Simulation summary

formula & space group & method & electron conductivity effective mass (HSE06) [m₀] \\
\hline
yttrium oxyselenide & P-3m1 & a thermal average over PBEsol's bands (fitted to HSE06's) & 0.648 \\